Computed values

OFR2 predicts that Pt5Sn2 (P4/mmm, tetragonal) (remark: doubtful: it includes the strain energy of another functional's geometry) has an enthalpy of formation of -0.37 eV/atom. DFT-LDA gives Cu2CdSnSTe3 (Cm, monoclinic) (remark: doubtful: it includes the strain energy of another functional's geometry) an enthalpy of formation of -0.21 eV/atom. vdW-DF3-opt1 predicts that CaYCu2Ga4 (Amm2, orthorhombic) (remark: doubtful: it includes the strain energy of another functional's geometry) has an enthalpy of formation of -0.49 eV/atom. r2SCAN meta-GGA predicts that TiIr2 (Immm, orthorhombic) has an enthalpy of formation of -0.55 eV/atom. MACE-MPA-0 (machine-learned potential) predicts that Ag2CuAsTe4 (I-4, tetragonal) has an enthalpy of formation of -0.04 eV/atom. r2SCAN meta-GGA gives Pd2V8O15 (C2/c, monoclinic) an enthalpy of formation of -2.21 eV/atom. r2SCAN+rVV10, corrected for spin-orbit coupling gives scheelite-type EuWO4 an enthalpy of formation of -2.90 eV/atom. r2SCAN meta-GGA predicts that Ba3In2GeSi (Imm2, orthorhombic) has an enthalpy of formation of -0.59 eV/atom. r2SCAN+rVV10 predicts that Rb11Ag3O5 (R-3m, rhombohedral) has an enthalpy of formation of -0.85 eV/atom. HSE06 hybrid DFT predicts that AlBiSe2 (C2/c, monoclinic) has an enthalpy of formation of -0.66 eV/atom. r2SCAN meta-GGA gives Eu2Y2Se5 (Pbam, orthorhombic) an enthalpy of formation of -2.25 eV/atom. r2SCAN meta-GGA predicts that La2InGa (P4/mmm, tetragonal) has an enthalpy of formation of -0.63 eV/atom. SevenNet-0 (machine-learned potential) predicts that Nb2Ta2CN2 (Imm2, orthorhombic) has an enthalpy of formation of -0.82 eV/atom. r2SCAN meta-GGA predicts that As2TeS2 (Pnn2, orthorhombic) has an enthalpy of formation of -0.11 eV/atom. r2SCAN+rVV10 predicts that MgHg2S2Se (C2) has an enthalpy of formation of -0.68 eV/atom. r2SCAN meta-GGA predicts that Zr4TiBi (C2/c) has an enthalpy of formation of -0.10 eV/atom. r2SCAN meta-GGA gives Mn13Pt6Sb13 (R3, rhombohedral) an enthalpy of formation of -0.36 eV/atom. r2SCAN meta-GGA gives SrNi2In (P63/mmc) an enthalpy of formation of -0.20 eV/atom. r2SCAN meta-GGA predicts that Sm6OsO12 (R-3, rhombohedral) has an enthalpy of formation of -3.23 eV/atom. r2SCAN meta-GGA gives Y5Zn2Bi (I4/mcm, tetragonal) an enthalpy of formation of -0.51 eV/atom. r2SCAN meta-GGA gives MgPb3O4 (P-43m) an enthalpy of formation of -1.34 eV/atom. r2SCAN+rVV10 predicts that AgF2 (Pbcn, orthorhombic) has an enthalpy of formation of -1.30 eV/atom. When AgF2 (Pbca) is measured, the formation enthalpy is -86 kcal/mol (298 K). r2SCAN+rVV10 gives K3InBi2 (Ibam, orthorhombic) an enthalpy of formation of -0.48 eV/atom. r2SCAN+rVV10 gives Ca2InGaSe5 (Cmc21, orthorhombic) an enthalpy of formation of -1.39 eV/atom.